Calculated properties

| Formula | Symmetry | Theory | Energy of formation [eV per atom] |
|---|---|---|---|
| Ca4O19Ru6 | I23 | r²SCAN | -1.72 |
| CeYAs2 | R-3m | r²SCAN+rVV10 | -1.77 |
| AsCa2NiO6 | P2_1/m | r²SCAN+U | -2.14 |
| NiPdZr4 | I422 | r²SCAN | -0.39 |